First-principles data

r2SCAN run on GaS4Sc5 (I4/m, no. 87) finished: plasma frequency along the a axis = 3.57 eV, plasma frequency for light polarized along b = 3.57 eV, plasma frequency ω_p along c = 4.25 eV
r²SCAN+rVV10 run on Al2HfS5 (P63mc, no. 186) finished: calculated band-gap energy = 1.44 eV